Computed values

[PBEsol+DMFT at 600 K] Mn5O8 (C2/m): magnetic-ion share of the DMFT DOS at the gap edge where that share is smaller (0 if gapless or if a wide band sets the gap) = 55 %, average long-lived magnetic moment of the Mn atoms from DMFT = 3.69 μ_B
[PBEsol+DMFT at 600 K with a fixed double counting] B6 Ta4 Ti1 (Cmmm): magnetic-ion share of the DMFT DOS at the gap edge where that share is smaller (0 if gapless or if a wide band sets the gap) = 0.00 %
[PBEsol+DMFT at 600 K with a fixed double counting] Co1 Cu2 Ni2 (R-3m), double counting: fixed, bands: pbesol, kelvin: 600: magnetic-ion share of the DMFT DOS at the gap edge where that share is smaller (0 if gapless or if a wide band sets the gap) = 0.00 %
[PBEsol+DMFT at 600 K with a fixed double counting] CoO2 (cobalt dioxide) (C2/m), double counting: fixed, bands: pbesol, kelvin: 600: magnetic-ion share of the DMFT DOS at the gap edge where that share is smaller (0 if gapless or if a wide band sets the gap) = 0.00 %